Calculated properties

At the r²SCAN+rVV10 level, K6AgBr5 [C2/m] shows an average Bader volume per K atom of 22.3 Å3, an average Bader volume per Ag atom of 52.7 Å3 and an average Bader volume per Br atom of 48.4 Å3.

At the Boltzmann equation in r²SCAN level, cubic Hg₃BeSe₄ [P4̄3m, no. 215] shows a ratio of coherence conductivity κc to total lattice thermal conductivity κL at 300 K (BTE with the r2SCAN functional) of 16.73 %, a max-to-min anisotropy ratio of the phonon thermal conductivity at 300 K from r²SCAN BTE calculations of 1.00, a lattice thermal conductivity along the least conductive direction at 300 K (BTE, r2SCAN) of 0.86 W/(m K), a mean fractional phonon linewidth at T = 300 K from r²SCAN Boltzmann transport calculations of 7.68 % and a mean phonon thermal conductivity at 300 K calculated with the r2SCAN functional of 0.86 W/(m K).

At the DFT-r2SCAN level, tetragonal ordered FeGa₀.₅Al₀.₅ [I4/mmm, no. 139] shows an interband imaginary permittivity ε″ at 0.5 eV of 37, an interband imaginary permittivity ε″ at 0.75 eV of 23, an interband imaginary permittivity ε″ at 1 eV of 25, an interband imaginary permittivity ε″ at 1.25 eV of 18, an interband imaginary permittivity ε″ at 1.5 eV of 18 and an interband imaginary permittivity ε″ at 2 eV of 15.

At the r²SCAN+D3(BJ) level, monoclinic Ga₂Al₃O₈ [C2/m, no. 12] shows a density of electronic states g(E) within roughly 0.4 eV on either side of the Fermi level of 0.378 states/eV per atom.

At the DFT-HSE06 level, orthorhombic LiHgOCl [Pmma, no. 51] shows a calculated monolayer bandgap Eg of 1.00 eV.

According to r²SCAN+rVV10, tetragonal AgLaOS(001) on top of cubic Ge(100) has a minimum interfacial distance of 2.54 Å and a potential step due to the interface dipole of -1.31 eV.

According to DFT-PBEsol, tetragonal CsK₂InBr₄ [I4/mmm, no. 139] has a CBM effective mass of 0.47 m₀.

At the PET-OMat-S (machine-learned potential) level, a neutral Cu vacancy in AgCuIn4 [Fmmm] (24-atom cell, from the pure elements) shows an E_form of 0.24 eV.